LiNbO3-type MgTiO3 [R3c], F on O's site, in the growth that favours it most / r²SCAN with HSE06 band edges (remark: further charges may be stable) / energy of defect formation with the Fermi level at the gap centre -0.92 eV
HgMoF6 [P63/mmc] / r²SCAN+rVV10 (remark: doubtful: it includes the strain energy of another functional's geometry) / formation energy per atom -2.31 eV/atom
CsF₆LiZr [No. 149] / DFT-r2SCAN / formation energy per atom -3.69 eV/atom
Ba₃O₉ThZr₂ [No. 164] / DFT-r2SCAN / average partial charge on barium by Bader partitioning 1.59 e / average partial charge on thorium by Bader partitioning 2.67 e / average partial charge on zirconium by Bader partitioning 2.65 e / average partial charge on oxygen by Bader partitioning -1.41 e
Cu₃NaSe₄Ti [No. 215] / DFT-r2SCAN / V/N 22.4 Å^3/atom
Ba5P4 [Cmce] / r²SCAN with spin–orbit coupling (remark: The undoped crystal's own electrons and holes change the coefficient by 10 μV/K or more up to 10¹⁸ per cm³ at 900 K, and the second set's often at heavier doping and lower temperature too. Those values hang on the gap, and on giving electrons and holes the same relaxation time. r2SCAN usually makes a gap too narrow. HSE06 gives these bands a gap of 1.52 eV) / intrinsic a-axis conductivity per unit relaxation time (σa/τ) at T = 600 K 2.3e-05 ×10¹⁸ per Ω m s / intrinsic a-axis conductivity per unit relaxation time (σa/τ) at T = 900 K 0.0014 ×10¹⁸ per Ω m s / intrinsic b-axis conductivity per unit relaxation time (σb/τ) at T = 600 K 0.00025 ×10¹⁸ per Ω m s / intrinsic b-axis conductivity per unit relaxation time (σb/τ) at T = 900 K 0.016 ×10¹⁸ per Ω m s / intrinsic σ/τ along c at 600 K 0.00036 ×10¹⁸ per Ω m s / intrinsic σ/τ along c at 900 K 0.021 ×10¹⁸ per Ω m s
Br₃ClGeRb₂ [No. 71] / rev-vdW-DF2 / lowest zone-centre optic mode frequency (negative when imaginary) -43.70 cm^-1
Nb14MoSn [P4/mmm] / DFT-r2SCAN / Nb 4d partial density of states at the Fermi level per eV per Nb atom 1.02 / Mo 4d partial density of states at the Fermi level per eV per Mo atom 0.80 / Sn 5s partial density of states at the Fermi level per eV per Sn atom 0.11 / Sn 5p partial density of states at the Fermi level per eV per Sn atom 0.33
KCNS [Pbcm] / DFT-PBEsol (remark: without LO-TO splitting) / maximum zone-center phonon frequency (no LO-TO splitting) 2061 cm^-1
Al₄CO₄ (aluminium tetraoxycarbide) [No. 36], Mg_Al, on the 4a site, fractional coordinates 0, 0.06, 0 / r²SCAN with HSE06 band edges (remark: further charges may be stable) / number of unpaired spins in charge state 0 1 / number of unpaired spins in charge state -1 0.00
N₄NbZr₃ [No. 47], lattice parameters set to HfZr₃N₄ values / HSE12s / DOS near EF (about ±0.2 eV) 0.327 states/eV per atom
C₂Cr₄GeLa₂Si₃ [No. 107] / MN15-L / total magnetic moment per atom 0.74 μB/atom
BeCu₂SnTe₄ [No. 82], -1.6% uniaxial deformation along [100] / DFT-HSE06 / calculated min. direct gap 1.051 eV / E(ε) − E(0) 1.052 meV/atom / uniaxial normal stress (compression negative) -0.766 GPa
crystalline NbAlC₂/a-ZrO₂, interfacial oxygen 7 nm⁻² / r²SCAN with HSE06 band edges (remark: a learned potential made the glass; doubtful) / p-type SBH 3.835 eV
GeTe₃ [No. 14] / HSEsol / V/N 34.4 Å^3/atom
V5W11 [P4/mmm], neutral W vacancy (site 3 of 4), 32-atom cell, W-rich / BLYP (remark: doubtful: it includes the strain energy of another functional's geometry) / defect formation energy 2.83 eV
BaCdPF [P4/nmm] / DFT-HSE06 / clamped-ion dielectric permittivity ε(∞) 6.28 / n 2.51 / birefringence Δn 0.560 / sub-bandgap reflectance 0.184 / electronic part of the polarisability (αel) 13.7 Å³ per formula unit
As₂MgSe₄ [No. 166] / r²SCAN+rVV10 / principal component of the electric field gradient at the magnesium site -0.154 ×10²¹ V/m² / electric field gradient asymmetry η at the magnesium nucleus 0.00 / unsigned quadrupole coupling constant (QCC) of Mg 0.743 MHz / maximum magnesium nuclear quadrupole resonance (NQR) frequency 0.223 MHz / principal component of the electric field gradient at the arsenic site -0.199 ×10²¹ V/m² / electric field gradient asymmetry η at the arsenic nucleus 0.00
corundum (aluminium oxide), nearest-neighbor Zn_Al–Cl_O pair / DFT-r2SCAN / (+2/+1) CTL above the VBM -0.21 eV / (+1/0) CTL above the VBM 0.22 eV
MnFeZrGe2 [I-4m2], at 1.5 GPa / DFT-PBEsol / cell length a 3.736 Å / c-axis length 10.54 Å / ρ 7.843 g/cm3 / average distance from each atom to its closest neighbor 2.461 Å / shortest center-to-vertex distance in the Mn coordination polyhedron 2.350 Å / maximum distance from Mn to its first-shell neighbors 2.642 Å
HfIr2Cu [P4/mmm] / DFT-r2SCAN / electric field gradient asymmetry η at the hafnium nucleus 0.00 / principal component of the electric field gradient at the copper site -1.93 ×10²¹ V/m² / electric field gradient asymmetry η at the copper nucleus 0.00
NbSn₂ [No. 70], 119Sn Mössbauer resonance / DFT-r2SCAN / ⟨δ⟩ relative to CaSnO₃ or SnO₂ 2.12 mm/s
VSbO₄ (vanadium antimonate) [No. 109], at a temperature of 600 K / DFT-r2SCAN / intragrain lattice thermal conductivity along a for a grain size of 100 nm 8.2 W/mK / intragranular κ_lat along the b axis (grain size 100 nm) 8.2 W/mK / intragrain lattice thermal conductivity along c for a grain size of 100 nm 9.2 W/mK
Ca₃Hf₂MgO₁₂Zr₂(110) surface [No. 86] / DFT-r2SCAN / E_surf 1.36 J m⁻²
C4H12Cu3N20 [P-1] / DFT-HSE06 / calculated electronic band gap 2.41 eV
Ti6AlSb2 [P-62m] / DFT-r2SCAN / elastic tensor component C11 208 GPa / elastic tensor component C12 89.1 GPa / elastic tensor component C13 83.0 GPa / elastic tensor component C33 138 GPa / elastic tensor component C44 66.7 GPa
AuI₅K₂ [No. 12] / r²SCAN+rVV10 / electron effective mass m* 0.16 mₑ
rhombohedral AlBiO₃ / DD-RSH-CAM / calculated DD-RSH-CAM band gap 4.62 eV
SrHfS₃ (strontium hafnium sulfide) [No. 26] / DFT-r2SCAN / hole effective mass along c 0.56 mₑ / hole effective mass along b 0.56 mₑ / a-axis hole mass mh,a 0.59 mₑ
Sr(H₂PO₂)₂ (strontium phosphinate) [No. 15] / r²SCAN+rVV10 (remark: without LO-TO splitting) / maximum zone-center phonon frequency (no LO-TO splitting) 2448 cm^-1
Ca₂NiPdZn [No. 44], P = 20 GPa / DFT-HSE06 / DOS near EF (about ±0.2 eV) 0.336 states/eV per atom
BaCd₂Sb₂ [No. 164] / r²SCAN+rVV10 / formation energy per atom -0.68 eV/atom